{"compound": "Na₃Y₃PdO₈", "space_group": "R3̄m", "method": "r2SCAN", "energy above the convex hull [meV per atom]": 68, "cohesive energy per atom [eV per atom]": 5.37, "mass density [g/cm3]": 4.54}
{"compound": "Zr₁₅N₁₆", "space_group": "P1̄", "method": "r2SCAN", "V/N [Å³/atom]": 12}